Calculated properties

At the hybrid DFT (HSE06) level, PdPt2Ni8 in C2/m (remark: another spin order may be lower) shows a net magnetic moment per formula unit of 8.22 μB.
According to r2SCAN+U, BaCuCrF7 in C2 has a total spin moment of 0.00 μB/formula unit.
At the DFT (PBE) level, CaBe2Ge2-type NdNi₂As₂ (remark: 4f moments left out) shows a magnetic moment of 0.00 μB per formula unit.
At the DFT (r2SCAN) level, GdCrTeO₆ in P3̄1c shows a magnetic moment of 0.00 μB per formula unit.
According to r2SCAN+rVV10, BaAg₂O₂ in P3̄m1 has a net moment per formula unit of 0.00 μB.
According to r2SCAN+U, CaFeTeO₆ in P3̄1c has a magnetic moment per formula unit of 4.00 μB.
At the DFT (r2SCAN) level, La3Ni2Rh7 in R-3m shows a net moment per formula unit of 0.00 μB.
At the r2SCAN+rVV10 level, Sr2NpSe4 in Pbam shows a net moment per formula unit of 0.00 μB.
According to r2SCAN+rVV10, Tl3Y3NpSe8 in R-3m has a total spin moment per formula unit of 0.00 μB.
According to DFT (r2SCAN), La₂In₃Sn₃ in Pmmm has a net moment per formula unit of 0.00 μB.
According to r2SCAN+rVV10, chalcopyrite cadmium germanium diarsenide has a net magnetic moment of 0.00 μB/formula unit.
According to r2SCANh, Li₃Pr₄InMo₈O₃₂ in C2 (remark: 4f moments left out) has a net magnetic moment of 0.00 μB per formula unit.
According to DFT (PBE), Ca₄Bi₂Sb in I4/mcm has a magnetic moment per formula unit of 0.00 μB.
According to DFT (PBE), CoPdCu in P3̄m1 (remark: another spin order may be lower) has a total magnetic moment per formula unit of 1.87 μB.
At the DFT (PBEsol) level, nickel(II) hexachlorostannate(IV) (NiSnCl₆) in R3̄ (remark: another spin order may be lower) shows a total spin moment of 2.0 μB per formula unit.
At the LAK level, NaLi₅P₂ in R3̄m shows a net magnetic moment of 0.00 μB per formula unit.
At the rVV10 level, VSnS₄ in P2/c (remark: another spin order may be lower) shows a net magnetic moment per formula unit of 0.98 μB.
According to DFT (r2SCAN), MgTi₂Co₂ in P4/mbm has a net magnetic moment of 0.00 μB/formula unit.
According to DFT (r2SCAN), Pb₃GeO₅ in P2₁ has a net magnetic moment of 0.00 μB/formula unit.
According to vdW-DF, Ti₂IrCo in R3̄m has a total magnetic moment of 0.00 μB/formula unit.
At the r2SCAN+rVV10 level, Sc2Ge3Br in Cmcm shows a net magnetic moment per formula unit of 0.00 μB.
At the r2SCAN+U level, SrV₂(P₂O₇)₂ in P1̄ (remark: the magnetic order is undecided) shows a total spin moment per formula unit of 4.00 μB.
According to SCAN, FePt₆Ag in P4/mmm has a magnetic moment of 4.57 μB/formula unit.
According to DFT (PBEsol), MnCoSi in P6₃/mmc (remark: other calculations of this phase find no net moment) has a total spin moment per formula unit of 2.43 μB.